Simulation summary

## lanthanum tritelluride (Cmcm)
rev-vdW-DF2 results
formation energy: -1.1 eV/atom

## trigonal Se (P3121), holes
HSE06 + spin-orbit coupling results
Seebeck coefficient at 600 K (doping 1e+18 per cm³): 685 μV/K
Seebeck coefficient at 600 K (doping 1e+19 per cm³): 487 μV/K
Seebeck coefficient at 600 K (doping 1e+20 per cm³): 289 μV/K
Seebeck coefficient at 600 K (doping 1e+21 per cm³): 98 μV/K

## Ti3Zn2 (I4/mmm)
r2SCAN results
permittivity at 633 nm (ε1): -0.97
permittivity at 633 nm (ε2): 22

## antifluorite dimagnesium carbide
PBEsol results
shear modulus (Hill average): 83.48 GPa
Young's modulus (Hill average): 194.0 GPa
elastic constant C11: 285.1 GPa
elastic constant C12: 0.87 GPa
elastic constant C44: 57.59 GPa

## LiZnBe3AsTe3(11-21) surface (P3m1)
r2SCAN results
surface energy: 0.4 J/m2

## RbCuHgSe2 (P2/c)
r2SCAN+rVV10 results
energy above hull: 63 meV/atom
cohesive energy: 2.81 eV/atom
density: 6.17 g/cm³
formation energy with spin-orbit coupling: -0.587 eV/atom

## In2PSb(110) surface (I-42d), 4.4 Å film
HSE06 results
calculated band gap: 2.1 eV

## Ti4MoRe5 (P4/mmm)
r2SCAN results
density: 13.48 g/cm³
energy above competing phases: 34 meV/atom
cohesive energy: 6.61 eV/atom
states at Fermi level: 0.59 per eV per atom

## K3Na2TlF6 (C2/m)
r2SCAN results
electron effective mass: 0.92 m_e

## Al–O glass (40 at.% Al and 60 at.% O), N interstitial defect
HSE06 results
remark: this method missed its lab check; a learned potential made the glass
standard deviation over sites of the vertical level above valence band (charge +1 to 0): 0.52 eV
standard deviation over sites of the vertical level above valence band (charge 0 to -1): 0.31 eV
standard deviation over sites of the vertical level above valence band (charge -1 to 0): 0.80 eV
standard deviation over sites of the vertical level above valence band (charge -3 to -2): 0.68 eV

## CaLaFeTiO6 (Pc), at 300 K
r2SCAN+U results
cubic forces at classical thermal displacements percent of harmonic: 14
four phonon percent of heat carrying phonons scattering: 6
tunnelling percent of conductivity: 20

## beta-zirconium nitride bromide, H interstitial defect, in the growth that favours it most
r2SCAN+rVV10 with HSE06 band edges results
formation energy with Fermi level in mid gap: 1.00 eV

## 4H-silicon carbide, Ca replacing C, site 2b at 1/3 2/3 0.44
HSE06 results
zero phonon line (electron capture at charge +3): 2.14 eV
mean phonon energy (electron capture at charge +3): 90 meV

## LiSc(BH4)4 (Ccc2)
r2SCAN results
hole mass (along b): 2.0 m_e
hole mass (along a): 3.6 m_e
hole mass (along c): 18 m_e

## TaIr3Al2 (P4/mmm), at 10 GPa
PBEsol results
density of states within about 0.2 eV of the Fermi level: 0.255 states/eV per atom

## CeTiF6 (Immm)
r2SCAN+U results
site moments (Ce): 0.94 μB
site moments (Ti): 0.72 μB